Simulation summary

Q: What does r2SCAN give for LuRe2 [P63/mmc] (remark: without LO-TO splitting)?
A: The highest optical phonon frequency at Γ is 233 1/cm.

Q: What does LDA give for HfZr₂Se₃Te₃ [No. 157]?
A: The D(E) averaged from about 0.4 eV below to about 0.4 eV above E_F is 0.300 states/eV per atom, the energy of mixing ΔE_mix (reference states: ZrSeTe and HfSeTe, both in space group P3m1) is -0.110 meV per atom and the highest phonon frequency at q = 0 for the cell used in the calculation is 235.4 1/cm.

Q: What does r2SCAN with HSE06 band edges give for N on P's site in Ca3Si8P14 [P21/c] (site 4e at 0.42 0.68 0.72, in the growth that favours it most)?
A: The defect formation energy at the valence band maximum (q = +1) is 1.65 eV, the defect formation energy at the valence band maximum (q = 0) is 1.67 eV and the defect formation energy at the valence band maximum (q = -2) is 4.65 eV.

Q: What does r2SCAN with HSE06 band edges give for Na(Y) in NaY(PO₄)F [No. 12] (remark: further charges may be stable)?
A: The PL FWHM (300 K, electron capture, initial charge -1) is 0.88 eV.

Q: What does r2SCAN+U+rVV10 shifted to the HSE06 gap give for MgNiCo₅O₁₂ [No. 1]?
A: The n(0) is 2.68, the high-frequency dielectric constant is 7.17, the refractive index at a wavelength of 589 nm is 3.01, the Δn(λ → ∞) is 0.547, the birefringence at a wavelength of 589 nm is 0.725 and the photon energy hν at the 1 per micron onset of direct absorption is 2.63 eV.

Q: What does r2SCAN give for SrHf₄N₆ [No. 63]?
A: The m_h* along a is 0.54 m₀, the hole effective mass along the b axis is 3.4 m₀ and the effective hole mass along the crystallographic c axis is 13 m₀.

Q: What does r2SCAN with spin–orbit coupling give for p-type carriers in RbBe₂F₅ [No. 5] (remark: The holes are so heavy that they may hop rather than move in bands, which the calculation assumes)?
A: The largest ratio of power factor to scattering time at room temperature is 14 ×10¹⁰ W/(m K² s), the largest ratio of power factor to scattering time at 600 K is 13 ×10¹⁰ W/(m K² s) and the largest ratio of power factor to scattering time at 900 K is 12 ×10¹⁰ W/(m K² s).

Q: What does r2SCAN give for Au₈ZnIn₂ [No. 71]?
A: The bare conduction-electron plasma energy E_p is 7.02 eV, the lowest of the three principal unscreened plasma energies is 5.98 eV, the Q_LSP (−ε′/ε″) at 633 nm is 1.6, the solar absorptivity of the opaque material is 20 %, the visible transmittance T_vis at a film thickness of 10 nm is 32 % and the width of the energy range where the principal components of Re ε differ in sign is 0.00 eV.

Q: What does HSE06 with spin–orbit coupling give for n-type carriers in tetragonal zircon BiVO₄?
A: The largest ratio of power factor to scattering time at room temperature is 22 ×10¹⁰ W/(m K² s), the largest ratio of power factor to scattering time at 600 K is 39 ×10¹⁰ W/(m K² s) and the largest ratio of power factor to scattering time at 900 K is 47 ×10¹⁰ W/(m K² s).

Task: estimate the r2SCAN result for Li₈ThSe₆ [No. 148].
Answer: number of electrons in occupied 6d states per Th atom 2.3, number of electrons in occupied 5f states per Th atom 0.7, occupied Th 5f band center relative to the valence band maximum -0.74 eV, number of electrons in occupied 4p states per Se atom 5.1 and occupied Se 4p band center relative to the valence band maximum -1.23 eV

Q: What does r2SCAN give for Ta4GeP [P4/mcc]?
A: The mean atoms-in-molecules (AIM) charge on Ta is 0.73 e, the mean atoms-in-molecules (AIM) charge on Ge is -1.27 e and the mean atoms-in-molecules (AIM) charge on P is -1.64 e.

Q: What does r2SCAN give for a random alloy of Cu1.875Au0.125O [Pn-3m]?
A: The mixing enthalpy is -2.3 meV per atom, the alloy interaction parameter is -0.059 eV per shared site, the mass density is 6.78 g/cm^3 and the deviation from Vegard's law, (V − V_Vegard)/V_Vegard is 0.1 %.

Task: estimate the r2SCAN+rVV10 with HSE06 band edges result for tetragonal LaCuOSe(100) covered by cubic IrAs₃(100).
Answer: valence band offset (IrAs₃ relative to LaCuOSe) 0.96 eV and conduction band offset (IrAs₃ relative to LaCuOSe) -0.94 eV

Task: estimate the PBEsol result for BaSiF6 [R-3m].
Answer: ΔH_f -3.58 eV/atom
In experiments on it, the formation enthalpy is -2894 kJ/mol (298 K).

Task: estimate the r2SCAN result for Zr2(AsO4)2(SO4) [Cc].
Answer: high-frequency dielectric constant 2.86, ionic contribution to the dielectric constant 5.99, index of refraction 1.69, optical anisotropy Δn 0.031, reflectance R (hν < E_g) 0.066 and electronic polarizability 25.7 Å³ per formula unit

Q: What does r2SCAN+U give for Tl2VF4 [I4/mmm]?
A: The electron effective mass m* is 0.53 m₀.

Q: What does r2SCAN give for DyNiIn [No. 189]?
A: The reflectivity at 450 nm is 50 %, the reflectivity at 550 nm is 55 %, the reflectivity at 633 nm is 51 % and the reflectivity at 650 nm is 51 %.

Q: What does HSE06 with spin–orbit coupling give for holes in La5AgS8 [I-4]?
A: The absolute Seebeck coefficient S(T = 900 K) at doping level N = 1e+18 cm⁻³ is 710 μV/K, the absolute Seebeck coefficient S(T = 900 K) at doping level N = 1e+19 cm⁻³ is 512 μV/K, the absolute Seebeck coefficient S(T = 900 K) at doping level N = 1e+20 cm⁻³ is 313 μV/K and the absolute Seebeck coefficient S(T = 900 K) at doping level N = 1e+21 cm⁻³ is 114 μV/K.

Task: estimate the SevenNet-l3i5 (machine-learned potential) result for MgLuNi2P2 [P-3m1].
Answer: V/N 15.5 A^3/atom

Q: What does r2SCAN+DMFT at 600 K with a fixed double counting, paramagnetic give for Fe7B3 [P63mc] (double counting: fixed, bands: r2scan, kelvin: 600)?
A: The computed paramagnetic-phase band gap from dynamical mean-field theory is 0.0 eV.

Q: What does r2SCAN give for La2Be2O5 [C2/c]?
A: The 11 component of the elastic stiffness tensor in Voigt notation is 255 GPa, the 12 component of the elastic stiffness tensor in Voigt notation is 86.0 GPa, the 13 component of the elastic stiffness tensor in Voigt notation is 103 GPa, the 22 component of the elastic stiffness tensor in Voigt notation is 307 GPa, the 23 component of the elastic stiffness tensor in Voigt notation is 89.9 GPa and the 33 component of the elastic stiffness tensor in Voigt notation is 291 GPa.

Task: estimate the r2SCAN result for Pd3AuB [Pm-3m].
Answer: EFG tensor eigenvalue V_zz for Pd 2.34 ×10²¹ V/m², EFG asymmetry parameter η at the Pd site 0.00, magnitude of e²qQ/h at the Pd site 37.3 MHz, highest ν_NQR(Pd) 11.2 MHz, EFG tensor eigenvalue V_zz for Au 0.00 ×10²¹ V/m² and EFG tensor eigenvalue V_zz for B 0.00 ×10²¹ V/m²

Q: What does r2SCAN give for the (111) surface of YV2Al20 [Fd-3m] (ending in Y over 3 Al)?
A: The vacuum work function is 3.64 eV.

Q: What does vdW-DF-cx give for Pb₃O₂(OH)₂·H₂O [No. 137]?
A: The ΔH_f is -1.07 eV/atom.

Task: estimate the r2SCAN+rVV10 shifted to the HSE06 gap result for C₈H₈Cl₂CoN₄ [No. 98].
Answer: n(0) 1.73, high-frequency dielectric constant 3.00, refractive index at a wavelength of 589 nm 1.77, Δn(λ → ∞) 0.013, birefringence at a wavelength of 589 nm 0.016 and Abbe number V_d 30

Q: What does r2SCAN with HSE06 band edges give for Oᵢ in Na₂BeB₂O₅ [No. 15]?
A: The (+1/0) CTL above the VBM is 0.38 eV, the (+1/0) CTL below the CBM is 6.38 eV, the (0/-1) CTL above the VBM is 2.99 eV, the (0/-1) CTL below the CBM is 3.77 eV, the (-1/-2) CTL above the VBM is 3.43 eV and the (-1/-2) CTL below the CBM is 3.33 eV.

Task: estimate the r2SCAN result for Sr₂MgSbO₆ [No. 225].
Answer: incompressibility 132 GPa

Q: What does PBEsol give for MgZr₂In (100) [No. 139] (t_film = 8.7 Å)?
A: The D(E) averaged from about 0.2 eV below to about 0.2 eV above E_F is 1.066 states/eV per atom.

Task: estimate the HSE06 result for GaAl₃AsSb₃ [No. 156] (under uniaxial strain of +2.4% in the [0001] direction, other dimensions fixed).
Answer: computed electronic band gap 0.24 eV

Q: What does DD-RSH-CAM give for Si on Ga's site in Ba2GaNbO6 [Fm-3m] (remark: further charges may be stable)?
A: The (+1/0) CTL above the VBM is 4.53 eV and the (+1/0) CTL below the CBM is 1.31 eV.

Task: estimate the r2SCAN result for TiVZn4 [P4/mmm].
Answer: magnetization M 0.00 Bohr magnetons per atom

Q: What does r2SCAN+rVV10 give for tetragonal Sr₄As₂O(101) covered by hexagonal Sr(0001) (remark: this method failed a lab check: work of separation)?
A: The work of interfacial separation is 0.68 J m-2.